| Crystal | Space group | System | Functional | Remark | Result |
|---|---|---|---|---|---|
| β-strontium aluminate | P6_3 | O self-interstitial (O_i) | r2SCAN with HSE06 band edges | further charges may be stable | zero-phonon line (ZPL) for hole capture at q = -2 2.99 eV; relaxation energy for hole capture in charge state -2 1.57 eV; emission peak energy for radiative hole capture in charge state -2 1.42 eV; PL FWHM (300 K, hole capture, initial charge -2) 0.74 eV |
| InSbS | C2/m | interstitial H | r2SCAN+rVV10 with HSE06 band edges | - | zero-phonon line for electron capture in charge state 0 0.83 eV; reorganisation energy λ for electron capture by a centre of charge 0 0.75 eV |